Calculated properties

Ca2Ru2GeSi (P4mm) by r²SCAN -> colour CIELAB (L*) 72, colour CIELAB (a*) -3, colour CIELAB (b*) 9, colour CIELAB (C*) 10
BaPt2BiSb (barium platinum bismuth antimonide) (P2_1/m) by r2SCAN+rVV10 -> colour CIELAB (L*) 72, colour CIELAB (a*) 6, colour CIELAB (b*) 9, colour CIELAB (C*) 11
intermetallic Yb2Pd6In13 (C2/m) by r²SCAN -> colour CIELAB (L*) 85, colour CIELAB (a*) 0.00, colour CIELAB (b*) 1, colour CIELAB (C*) 1
Ti2MoCo (Fm-3m) by r²SCAN -> colour CIELAB (L*) 81, colour CIELAB (a*) -1, colour CIELAB (b*) -2, colour CIELAB (C*) 2
BaIr2GeB (I4mm) by r²SCAN -> colour CIELAB (L*) 67, colour CIELAB (a*) -1, colour CIELAB (b*) 3, colour CIELAB (C*) 3
ScHf2Rh4Zn (R-3m) by r²SCAN -> colour CIELAB (L*) 69, colour CIELAB (a*) 2, colour CIELAB (b*) 2, colour CIELAB (C*) 3
La4Pt3Cu (Pm) by r²SCAN -> colour CIELAB (L*) 73, colour CIELAB (a*) 0.00, colour CIELAB (b*) 5, colour CIELAB (C*) 5
Co2PdTe6 (cobalt palladium telluride) (P-31m) by r2SCAN+rVV10 -> colour CIELAB (L*) 81, colour CIELAB (a*) -2, colour CIELAB (b*) 2, colour CIELAB (C*) 3
intermetallic Sc4VRu5 (P4/mmm) by r²SCAN -> colour CIELAB (L*) 78, colour CIELAB (a*) -1, colour CIELAB (b*) 1, colour CIELAB (C*) 2
MgAgAuIn (F-43m) by r²SCAN -> colour CIELAB (L*) 87, colour CIELAB (a*) 0.00, colour CIELAB (b*) -6, colour CIELAB (C*) 6
intermetallic TaNiAu (C2/m) by r²SCAN -> colour CIELAB (L*) 77, colour CIELAB (a*) 1, colour CIELAB (b*) -3, colour CIELAB (C*) 3
Rh8SnSb2 (rhodium tin antimonide) (Immm) by r²SCAN -> colour CIELAB (L*) 85, colour CIELAB (a*) 2, colour CIELAB (b*) 3, colour CIELAB (C*) 3
intermetallic SrCaZn2In2 (P-3m1) by r²SCAN -> colour CIELAB (L*) 83, colour CIELAB (a*) -2, colour CIELAB (b*) 15, colour CIELAB (C*) 15
Rb2Te2Se3 (C2/m) by r2SCAN+rVV10 -> colour CIELAB (L*) 75, colour CIELAB (a*) -12, colour CIELAB (b*) 21, colour CIELAB (C*) 24
intermetallic Ta2Pd8Ga (Immm) by r²SCAN -> colour CIELAB (L*) 80, colour CIELAB (a*) 1, colour CIELAB (b*) -2, colour CIELAB (C*) 2
Sr2Ta5O9 (strontium tantalum oxide) (P4/mmm) by r²SCAN -> colour CIELAB (L*) 60, colour CIELAB (a*) 6, colour CIELAB (b*) -3, colour CIELAB (C*) 7